First-principles data

With r2SCAN+rVV10, we obtain for Sr4Cu3Sb4S12 (P1) a total spin moment of 0.00 μB/formula unit. With hybrid DFT (HSE06), we obtain for NiPtF6 (R-3) a total spin moment of 2.0 μB per formula unit. With hybrid DFT (HSE06), we obtain for Al15VW8O48 (P312) (remark: the magnetic order is undecided) a magnetic moment per formula unit of 2.00 μB. With r2SCAN+rVV10, we obtain for Th2CBr (R-3m) a magnetic moment per formula unit of 0.00 μB. With r2SCAN+SOC, we obtain for Mn3ZnC (Pm-3m) a magnetic moment of 9.81 μB per formula unit. Calculations on chromium diantimonide (Pnnm) with HSE06+D3 (remark: D3 may have made this false; in its own antiferromagnetic order) yield a net moment per formula unit of 0.00 μB. Calculations on Hf2PdSb3 (P-4m2) with DFT (PBEsol) yield a net moment of 0.00 μB/formula unit. With hybrid DFT (HSE06), we obtain for CuAu-ordered copper indium disulfide a net magnetic moment of 0.00 μB/formula unit. Calculations on Hg5Cd12GeSe6S12 (Cm) with r2SCAN+rVV10 yield a magnetic moment per formula unit of 0.00 μB. With SOGGA, we obtain for Sc2MnCuC (P4/mmm) (remark: not the ground state) a total magnetic moment per formula unit of 1.41 μB. With hybrid DFT (HSE06), we obtain for La4InAl3N8 (P3121) a total spin moment of 0.00 μB per formula unit. With vdW-DF3-opt2, we obtain for Tl2Ge7S8 (P21/c) a magnetic moment of 0.00 μB per formula unit. Calculations on La3MgBi5 (P63/mcm) with r2SCAN+rVV10 yield a magnetic moment of 0.00 μB/formula unit. With hybrid DFT (HSE06), we obtain for Ca(OH)F (Pmn21) a net moment of 0.00 μB/formula unit. With DFT (r2SCAN), we obtain for Ca3GaO (Pm-3m) a net magnetic moment per formula unit of 0.00 μB. Calculations on MoFeB (P-62m) with MS2 (remark: another spin order may be lower) yield a total spin moment of 1.31 μB/formula unit. With mBEEF, we obtain for Mn2Fe4Al3In3 (I4/mmm) (remark: another spin order may be lower) a net magnetic moment of 16.74 μB per formula unit. With DFT (r2SCAN), we obtain for MgNi2O4 (P2/m) a total magnetic moment of 0.00 μB per formula unit. Calculations on LiCu3Se3 (P21/m) with r2SCAN+rVV10 yield a total magnetic moment of 0.00 μB/formula unit. With DFT (r2SCAN), we obtain for SrPtRh2O6 (C2/c) a magnetic moment per formula unit of 0.00 μB. Calculations on Y2MnCoPb2 (P-4m2) with LDA (VWN) (remark: another spin order may be lower) yield a magnetic moment per formula unit of 3.91 μB. With DFT (r2SCAN), we obtain for Mo3Ge2 (I4/m) a magnetic moment per formula unit of 0.00 μB. Calculations on Rh4Ni3Ge (I4/mmm) with BEEF-vdW (remark: doubtful) yield a magnetic moment of 1.62 μB/formula unit. Calculations on AlTi4N4 (I4/m) with DFT (r2SCAN) yield a total spin moment per formula unit of 0.00 μB.